Calculated properties

* Au₂AlBSe₄ (I-4, no. 82): PBE0 volume of the conventional unit cell (16 atoms) 342.7 Å³, volume per atom 21.42 Å³